DFT results

With optB88-vdW, we obtain for Hg5Se4Te [I-4m2] a unit cell volume of 648.2 Å³ and a number of atoms in the cell of 20.